Within HSE06 hybrid DFT, a copper-site vacancy (V_Cu) in copper germanium sulphide (Cu2GeS3) in Imm2, #44 is found to have a transition level above valence band (0/-1) of 0.04 eV and a transition level below conduction band (0/-1) of 0.61 eV. Within optB88-vdW, K3NaCl4 in Cmmm, #65 is found to have an elastic Debye temperature of 264.7 K. H4SnNBr3 in R3 was studied in HSE06 hybrid DFT, where its lowest optical phonon at the zone centre (negative if imaginary) equals 37.03 cm⁻¹. Within r2SCAN meta-GGA, Ti2ReHg in P4/mmm, #123 is found to have an interband ε2 (0.5 eV) of 19, an interband ε2 (0.75 eV) of 19, an interband ε2 (1 eV) of 24, an interband ε2 (1.25 eV) of 23, an interband ε2 (1.5 eV) of 25 and an interband ε2 (2 eV) of 19. Cu3Au-type Pt3Pb was studied in rMS-RPBEl, where its density of states within about 0.4 eV of the Fermi level equals 0.361 states/eV per atom. Within r2SCAN meta-GGA, SrCu2GeSi in I4mm, #107 is found to have a states at the Fermi level of 0.31 per eV per atom. Within r2SCAN meta-GGA, La3MgPd2 in P4/mmm, #123 is found to have a wavelength (dip in reflectance) of 560 nm and a reflectance (dip in reflectance) of 48 %. Zr5Zn2Bi in I4/mcm was studied in r2SCAN meta-GGA, where its volume equals 21.5 Å³ per atom. Within GGA-PBEsol, MnSbO2I in P21/m, #11 (remark: not the ground state) is found to have an energy of formation of -1.10 eV per atom. Within r2SCAN meta-GGA, NdRuO3 in Pnma (remark: 4f moments left out) is found to have a net moment of 0.00 μB per atom. a crystalline AuMo gate electrode on a-HfO2, with 2 O/nm² at the interface was studied in r2SCAN meta-GGA (remark: a learned potential made the glass), where its work function of the parted electrode equals 5.105 eV and its unrelaxed work of separation equals 2.278 J/m². Co2Pd9Au in P4/mmm, #123 was studied in r2SCAN meta-GGA, where its site moments (Co) equals 2.35 μB. Within r2SCAN meta-GGA, KPr(SO4)2 in P-1, #2 is found to have a rms displacement along one axis at 298 K (K) of 0.127 Å, a rms displacement along one axis at 298 K (Pr) of 0.089 Å, a rms displacement along one axis at 298 K (S) of 0.084 Å and a rms displacement along one axis at 298 K (O) of 0.112 Å. Within HSE06 hybrid DFT, an interstitial silver atom (Ag_i) in a-O0.6364La0.1818Hf0.1818 (mean value for the sites sampled) (remark: this method failed its lab check; a learned potential made the glass) is found to have a transition level above valence band (+2/+1) of 0.86 eV, a transition level below conduction band (+2/+1) of 4.48 eV, a transition level above valence band (+1/0) of 4.18 eV and a transition level below conduction band (+1/0) of 1.16 eV. Within r2SCAN+rVV10, KAcTeSe in R3m is found to have a field gradient Vzz (Te) of 2.18 ×10²¹ V/m², a field gradient's asymmetry (Te) of 0.00, a field gradient Vzz (Se) of -0.73 ×10²¹ V/m² and a field gradient's asymmetry (Se) of 0.00. Within r2SCAN+rVV10, a-Hf0.64Ti0.36O2 (remark: a learned potential made the glass) is found to have a harmonic heat capacity (500 K) of 0.406 J/(g K) and a harmonic heat capacity (600 K) of 0.420 J/(g K). Sr6CBi2 in Fm-3m, #225 was studied in r2SCAN meta-GGA, where its net moment equals 0.00 μB per atom. ZnSn2F6 in P21/c, #14 was studied in r2SCAN meta-GGA, where its elastic constant (C46) equals 2.9 GPa. Scandium replacing zirconium (Sc_Zr) in m-zirconium(IV) oxide was studied in HSE06 hybrid DFT, where its transition level above valence band (+2/+1) equals 0.56 eV, its transition level below conduction band (+2/+1) equals 4.64 eV, its transition level above valence band (+1/-1) equals 0.81 eV and its transition level below conduction band (+1/-1) equals 4.39 eV. Within HSE06 hybrid DFT, GeMo2C2Sn in I-4m2 is found to have a density of states within about 0.2 eV of the Fermi level of 0.406 states/eV per atom. A self-trapped electron in zirconium(IV) pyrophosphate (ZrP2O7) in Pnnm, #58 was studied in r2SCAN meta-GGA (remark: The perfect crystal gains by a distortion that a defect or a carrier set off in another calculation, so it is probably unstable at 0 K, and these numbers are for the undistorted form), where its trapping energy equals 0.84 eV, its level below conduction band equals 2.05 eV, its distortion energy equals 1.21 eV and its hopping barrier equals 0.34 eV. LiSc2NbO6 in R3, #146 ((0001) in-plane biaxial strain of +1.5%) was studied in PBEsol0+SOC (remark: without LO-TO splitting), where its top optical phonon equals 748 cm⁻¹. double perovskite Ba2MgMoO6 was studied in r2SCAN+rVV10, where its density equals 6.21 g/cm³, its energy above competing phases equals -49 meV/atom and its cohesive energy equals 5.90 eV/atom. Within r2SCAN meta-GGA, a (001) slab of double perovskite Sr2GdSbO6 (outermost layer O, subsurface 2 Sr, from the bulk band edges) is found to have a surface electron affinity of -0.08 eV. A (0001) slab of SbSiTe3 in R-3, #148 (outermost layer 3 Te, subsurface Si, from the bulk band edges) was studied in HSE06 hybrid DFT, where its surface electron affinity equals 3.92 eV. Within r2SCAN meta-GGA, TiW in P21/m, #11 is found to have an elastic constant (C11) of 275 GPa, an elastic constant (C12) of 138 GPa, an elastic constant (C13) of 160 GPa, an elastic constant (C22) of 273 GPa and an elastic constant (C33) of 262 GPa. Within r2SCAN+rVV10, Mg2CdZnSe4 in I-42m, #121 is found to have a rms displacement at 298 K (Mg, c) of 0.122 Å, a rms displacement at 298 K (Mg, perpendicular to c) of 0.123 Å, a rms displacement at 298 K (Cd, c) of 0.138 Å, a rms displacement at 298 K (Cd, perpendicular to c) of 0.130 Å, a rms displacement at 298 K (Zn, c) of 0.122 Å and a rms displacement at 298 K (Zn, perpendicular to c) of 0.123 Å. Within r2SCAN meta-GGA, LaNi4Si in Cmmm, #65 is found to have a vibrational free energy (50 K) of 34 meV/atom, a vibrational free energy (100 K) of 31 meV/atom, a vibrational free energy (200 K) of 14 meV/atom, a vibrational free energy (298 K) of -14 meV/atom, a vibrational free energy (600 K) of -141 meV/atom and a vibrational free energy (1000 K) of -368 meV/atom. Within HSE06 hybrid DFT, KTlPb2Br6 in R3 is found to have a calculated least direct gap of 3.28 eV, a calculated band gap with spin-orbit coupling of 2.12 eV and a calculated least direct gap with spin-orbit coupling of 2.13 eV. Within r2SCAN meta-GGA, alpha-calcium difluoride is found to have a rms displacement along one axis at 0 K (Ca) of 0.046 Å and a rms displacement along one axis at 0 K (F) of 0.061 Å. C9H11AlO2Se in P-1 was studied in r2SCAN+rVV10, where its calculated least direct gap equals 3.94 eV. Within r2SCAN meta-GGA, Sc4RhPt2Ag in R-3m is found to have a mean Bader charge (Sc) of 1.63 e, a mean Bader charge (Rh) of -1.50 e, a mean Bader charge (Pt) of -2.04 e and a mean Bader charge (Ag) of -0.94 e.